Calculated properties

Crystal; Space group; Method; Calculated band gap [eV]; expt.
Bi4Ge3O12; I-43d; HSE; 4.96; band gap 4.1 eV (eulytite, 298 K, approximate value)